DFT results

compound	space group	theory	remark	result
Rb2Pd3S4	Fmmm, #69	r2SCAN + spin-orbit coupling	The undoped crystal's own electrons and holes change the coefficient by 10 μV/K or more up to 10¹⁸ per cm³ at 900 K, and the second set's often at heavier doping and lower temperature too. Those values hang on the gap, and on giving electrons and holes the same relaxation time. r2SCAN usually makes a gap too narrow. HSE06 gives these bands a gap of 2.20 eV	Sa (undoped, 900 K) -558 uV/K; Seebeck tensor component Sbb at 900 K without doping -701 uV/K; Seebeck coefficient along c at zero doping and T = 900 K -643 uV/K
Bi4TeS5	C2/m, #12	HSE06 + spin-orbit coupling	-	intrinsic Seebeck coefficient at 300 K -266 uV/K; intrinsic Seebeck coefficient at 600 K -181 uV/K; intrinsic Seebeck coefficient at 900 K -153 uV/K
CoSbP	P21/c, #14	r2SCAN + spin-orbit coupling	The undoped crystal's own electrons and holes change the coefficient by 10 μV/K or more up to 10¹⁸ per cm³ at 300 K, up to 10¹⁹ at 600 K and up to 10²⁰ at 900 K, and the second set's often at heavier doping and lower temperature too. Those values hang on the gap, and on giving electrons and holes the same relaxation time. r2SCAN usually makes a gap too narrow. HSE06 gives these bands a gap of 0.28 eV	Seebeck coefficient along the maximum-conductivity direction at zero doping and T = 300 K 181 uV/K; Seebeck coefficient along the maximum-conductivity direction at zero doping and T = 600 K 137 uV/K; Seebeck coefficient along the maximum-conductivity direction at zero doping and T = 900 K 118 uV/K; intrinsic S at T = 300 K along the principal axis with the second-largest σ 385 uV/K; intrinsic S at T = 600 K along the principal axis with the second-largest σ 199 uV/K; intrinsic S at T = 900 K along the principal axis with the second-largest σ 139 uV/K
AgGa3As2Se2	P-4m2, #115	HSE06 + spin-orbit coupling	-	Sa (undoped, 600 K) -556 uV/K; Sa (undoped, 900 K) -368 uV/K; Seebeck coefficient along c at zero doping and T = 600 K -621 uV/K; Seebeck coefficient along c at zero doping and T = 900 K -450 uV/K
FeSbSe	P21/c, #14	r2SCAN + spin-orbit coupling	The undoped crystal's own electrons and holes change the coefficient by 10 μV/K or more up to 10¹⁹ per cm³ at 600 K and up to 10²⁰ at 900 K, and the second set's often at heavier doping and lower temperature too. Those values, of which some even have their sign reversed, hang on the gap, and on giving electrons and holes the same relaxation time. r2SCAN usually makes a gap too narrow	Seebeck coefficient along the maximum-conductivity direction at zero doping and T = 600 K -279 uV/K; Seebeck coefficient along the maximum-conductivity direction at zero doping and T = 900 K -270 uV/K; intrinsic S at T = 600 K along the principal axis with the second-largest σ 131 uV/K; intrinsic S at T = 900 K along the principal axis with the second-largest σ -20 uV/K; intrinsic S at T = 600 K along the principal axis with the smallest σ -6 uV/K; intrinsic S at T = 900 K along the principal axis with the smallest σ -169 uV/K
BeAs2	P21/c, #14	r2SCAN + spin-orbit coupling	The undoped crystal's own electrons and holes change the coefficient by 10 μV/K or more up to 10¹⁸ per cm³ at 900 K, and the second set's often at heavier doping and lower temperature too. Those values hang on the gap, and on giving electrons and holes the same relaxation time. r2SCAN usually makes a gap too narrow. HSE06 gives these bands a gap of 1.40 eV	Seebeck coefficient along the maximum-conductivity direction at zero doping and T = 600 K 30 uV/K; Seebeck coefficient along the maximum-conductivity direction at zero doping and T = 900 K -11 uV/K; intrinsic S at T = 600 K along the principal axis with the second-largest σ 340 uV/K; intrinsic S at T = 900 K along the principal axis with the second-largest σ 243 uV/K; intrinsic S at T = 600 K along the principal axis with the smallest σ -342 uV/K; intrinsic S at T = 900 K along the principal axis with the smallest σ -229 uV/K
HfTiSe4	P2/m	r2SCAN + spin-orbit coupling	The undoped crystal's own electrons and holes change the coefficient by 10 μV/K or more up to 10¹⁹ per cm³ at 300 K, up to 10²⁰ at 600 K and up to 10²⁰ at 900 K, and the second set's often at heavier doping and lower temperature too. Those values hang on the overlap, and on giving electrons and holes the same relaxation time. r2SCAN can close a real gap. HSE06 gives these bands a gap of 0.27 eV	intrinsic Seebeck coefficient at 300 K 9 uV/K; intrinsic Seebeck coefficient at 600 K 13 uV/K; intrinsic Seebeck coefficient at 900 K 15 uV/K
AgHg2InS4	I-42m, #121	HSE06 + spin-orbit coupling	-	intrinsic Seebeck coefficient at 600 K -561 uV/K; intrinsic Seebeck coefficient at 900 K -361 uV/K
Bi4Te5S	Cm	r2SCAN + spin-orbit coupling	The undoped crystal's own electrons and holes change the coefficient by 10 μV/K or more up to 10¹⁹ per cm³ at 300 K, up to 10²⁰ at 600 K and up to 10²⁰ at 900 K, and the second set's often at heavier doping and lower temperature too. Those values, of which some even have their sign reversed, hang on the gap, and on giving electrons and holes the same relaxation time. r2SCAN usually makes a gap too narrow. HSE06 gives these bands a gap of 0.04 eV	intrinsic S at T = 300 K along the principal axis with the smallest σ 114 uV/K; intrinsic S at T = 600 K along the principal axis with the smallest σ 204 uV/K; intrinsic S at T = 900 K along the principal axis with the smallest σ 176 uV/K
Ca3Ga2As4	Pnnm, #58	HSE06 + spin-orbit coupling	-	Sa (undoped, 600 K) 241 uV/K; Sa (undoped, 900 K) 250 uV/K; Seebeck tensor component Sbb at 600 K without doping -95 uV/K; Seebeck coefficient along c at zero doping and T = 600 K -598 uV/K; Seebeck coefficient along c at zero doping and T = 900 K -449 uV/K
AgBSe2	P-1, #2	r2SCAN + spin-orbit coupling	The undoped crystal's own electrons and holes change the coefficient by 10 μV/K or more up to 10¹⁸ per cm³ at 900 K, and the second set's often at heavier doping and lower temperature too. Those values hang on the gap, and on giving electrons and holes the same relaxation time. r2SCAN usually makes a gap too narrow. HSE06 gives these bands a gap of 1.67 eV	Seebeck coefficient along the maximum-conductivity direction at zero doping and T = 600 K -582 uV/K; Seebeck coefficient along the maximum-conductivity direction at zero doping and T = 900 K -452 uV/K; intrinsic S at T = 900 K along the principal axis with the second-largest σ 200 uV/K; intrinsic S at T = 600 K along the principal axis with the smallest σ -122 uV/K; intrinsic S at T = 900 K along the principal axis with the smallest σ -61 uV/K
HgZnSe2	Pna21, #33	HSE06 + spin-orbit coupling	-	intrinsic Seebeck coefficient at 600 K -659 uV/K; intrinsic Seebeck coefficient at 900 K -437 uV/K
LaPdAs	P63/mmc, #194	HSE06 + spin-orbit coupling	-	intrinsic Seebeck coefficient at 600 K -2 uV/K
BaCaTe2	R-3m, #166	r2SCAN + spin-orbit coupling	-	intrinsic Seebeck coefficient at 900 K -267 uV/K
LaTaON2	Fmmm, #69	HSE06 + spin-orbit coupling	-	Sa (undoped, 900 K) -774 uV/K; Seebeck tensor component Sbb at 900 K without doping -493 uV/K; Seebeck coefficient along c at zero doping and T = 900 K -577 uV/K
InSbS	C2/m, #12	HSE06 + spin-orbit coupling	-	Seebeck coefficient along the maximum-conductivity direction at zero doping and T = 900 K -136 uV/K; intrinsic S at T = 900 K along the principal axis with the second-largest σ -437 uV/K; intrinsic S at T = 900 K along the principal axis with the smallest σ -658 uV/K
BaAg2SnSe2S2	C2	HSE06 + spin-orbit coupling	-	Seebeck coefficient along the maximum-conductivity direction at zero doping and T = 600 K -256 uV/K; Seebeck coefficient along the maximum-conductivity direction at zero doping and T = 900 K -156 uV/K; intrinsic S at T = 600 K along the principal axis with the second-largest σ -10 uV/K; intrinsic S at T = 900 K along the principal axis with the second-largest σ 44 uV/K; intrinsic S at T = 600 K along the principal axis with the smallest σ -268 uV/K; intrinsic S at T = 900 K along the principal axis with the smallest σ -170 uV/K
CuTaO3	Pnma, #62	r2SCAN + spin-orbit coupling	The undoped crystal's own electrons and holes change the coefficient by 10 μV/K or more up to 10¹⁸ per cm³ at 600 K and up to 10²⁰ at 900 K, and the second set's often at heavier doping and lower temperature too. Those values, of which some even have their sign reversed, hang on the gap, and on giving electrons and holes the same relaxation time. r2SCAN usually makes a gap too narrow. HSE06 gives these bands a gap of 2.03 eV; The holes are so heavy that they may hop rather than move in bands, which the calculation assumes	intrinsic Seebeck coefficient at 600 K -749 uV/K; intrinsic Seebeck coefficient at 900 K -549 uV/K
β-RhBi2	-	HSE06 + spin-orbit coupling	-	Seebeck coefficient along the maximum-conductivity direction at zero doping and T = 300 K -6 uV/K; Seebeck coefficient along the maximum-conductivity direction at zero doping and T = 600 K -15 uV/K; Seebeck coefficient along the maximum-conductivity direction at zero doping and T = 900 K -21 uV/K; intrinsic S at T = 300 K along the principal axis with the second-largest σ 16 uV/K; intrinsic S at T = 600 K along the principal axis with the second-largest σ 29 uV/K; intrinsic S at T = 900 K along the principal axis with the second-largest σ 38 uV/K
ZrCoP	Pnma, #62	HSE06 + spin-orbit coupling	-	Seebeck coefficient along c at zero doping and T = 300 K -62 uV/K; Seebeck coefficient along c at zero doping and T = 600 K -64 uV/K; Seebeck coefficient along c at zero doping and T = 900 K -58 uV/K
CdIn4As4S	R3m	r2SCAN + spin-orbit coupling	The undoped crystal's own electrons and holes change the coefficient by 10 μV/K or more up to 10¹⁸ per cm³ at 300 K, up to 10¹⁹ at 600 K and up to 10²⁰ at 900 K, and the second set's often at heavier doping and lower temperature too. Those values, of which some even have their sign reversed, hang on the gap, and on giving electrons and holes the same relaxation time. r2SCAN usually makes a gap too narrow. HSE06 gives these bands a gap of 0.39 eV	Sa (undoped, 300 K) -119 uV/K; Sa (undoped, 600 K) -96 uV/K; Sa (undoped, 900 K) -87 uV/K; Seebeck coefficient along c at zero doping and T = 600 K -179 uV/K; Seebeck coefficient along c at zero doping and T = 900 K -169 uV/K
MgHgSe2	R3m, #160	r2SCAN + spin-orbit coupling	The undoped crystal's own electrons and holes change the coefficient by 10 μV/K or more up to 10¹⁸ per cm³ at 600 K and up to 10¹⁹ at 900 K, and the second set's often at heavier doping and lower temperature too. Those values, of which some even have their sign reversed, hang on the gap, and on giving electrons and holes the same relaxation time. r2SCAN usually makes a gap too narrow. HSE06 gives these bands a gap of 1.00 eV	Sa (undoped, 300 K) -681 uV/K; Sa (undoped, 600 K) -358 uV/K; Sa (undoped, 900 K) -238 uV/K; Seebeck coefficient along c at zero doping and T = 300 K -970 uV/K; Seebeck coefficient along c at zero doping and T = 600 K -501 uV/K; Seebeck coefficient along c at zero doping and T = 900 K -346 uV/K
cotunnite-type ThS2	-	r2SCAN + spin-orbit coupling	-	Sa (undoped, 900 K) -98 uV/K; Seebeck tensor component Sbb at 900 K without doping 142 uV/K
Cd3BeO4	Pmn21, #31	r2SCAN + spin-orbit coupling	The undoped crystal's own electrons and holes change the coefficient by 10 μV/K or more up to 10¹⁹ per cm³ at 900 K, and the second set's often at heavier doping and lower temperature too. Those values, of which some even have their sign reversed, hang on the gap, and on giving electrons and holes the same relaxation time. r2SCAN usually makes a gap too narrow. HSE06 gives these bands a gap of 1.84 eV	intrinsic Seebeck coefficient at 600 K -619 uV/K; intrinsic Seebeck coefficient at 900 K -426 uV/K